OsSi2 [C2/m], holes; r²SCAN + spin-orbit coupling (remark: The undoped crystal's own electrons and holes change the coefficient by 10 μV/K or more up to 10²⁰ per cm³ at 300 K, up to 10²⁰ at 600 K and up to 10²¹ at 900 K, and the second set's often at heavier doping and lower temperature too. Those values hang on the overlap, and on giving electrons and holes the same relaxation time. HSE06 gives these bands a gap of 0.24 eV); largest ratio of power factor to scattering time at 300 K: 10 ×10¹⁰ W/(m K² s); largest ratio of power factor to scattering time at 600 K: 25 ×10¹⁰ W/(m K² s); largest ratio of power factor to scattering time at 900 K: 38 ×10¹⁰ W/(m K² s)
BaZnSn [P63/mmc]; PBEsol + spin-orbit coupling; unscreened plasma frequency: 1.8 eV; RMS Fermi speed: 0.41 ×10⁶ m/s; logarithmic moment ωln of the Eliashberg function: 8.8 meV; λ-weighted rms phonon frequency √⟨ω²⟩: 11 meV; λ⟨(ħω)²⟩: 20 meV²; phonon energy at 50% of the integrated e-ph coupling strength λ: 9.1 meV
O1-NiO2 [P-3m1]; DD-r²SCANH; calculated direct band gap: 2.392 eV
K2SnS3 [P-1]; r²SCAN+rVV10; calculated energy band gap: 2.74 eV